First-principles data

When GaIBr in C2/m is calculated with rVV10, the unit cell volume (Z = 4) is 442.6 Å³.
When CsTlF2 in Pmmn is calculated with r2SCAN+rVV10, the unit cell volume is 185.0 Å³ and the number of atoms in the cell is 8.
We ran LDA on In2AlN3 in P-3m1 and found that its conventional cell volume (Z = 1) is 64.98 Å³.
When PbCaNbSnO$_{6}$ in F-43m is calculated with PBEsol, the cell volume V (40 atoms) is 529.1 Å³.